Within r2SCAN, the (100) surface of Ca2PdAuAl4 (space group Amm2) (ending in half a plane of CaAu over Al) is found to have an out-of-plane displacement of outer calcium atoms (positive away from the slab centre) of -0.06 Å and an out-of-plane displacement of outer gold atoms (positive away from the slab centre) of -0.53 Å.